## Cr3CsF9 [P6/mmm, hexagonal]
HSE06 results
maximum magnitude of the atomic-sphere moment μ(Cr): 2.73 Bohr magnetons